First-principles data

Compound & Space group & System & Theory & Result \\
\hline
C2H8CoMoN2O4 & P21/c & - & r2SCAN+rVV10 & depth of the other spin channel's band edge below the valence band maximum 0.40 eV; spin splitting between the conduction band edges 0.70 eV \\
MoGe2O6 & C2/c & (001) surface, 7.9 Å film & PBEsol+DMFT & max. long-lived d moment (PM state) 0.885 μ_B; max. instantaneous d moment 1.666 μ_B \\